r2SCAN run on NiCu3Zn2 (Pmmm), spin-orbit: if heavy finished: ρ(300 K) for 8 nm × 8 nm wire (r2SCAN, SOC-corrected where applicable) = 12.6 μΩ·cm
r2SCAN run on Cd3PdSr2 (Cm), spin-orbit: if heavy finished: ρ(300 K) for 8 nm × 8 nm wire (r2SCAN, SOC-corrected where applicable) = 31.8 μΩ·cm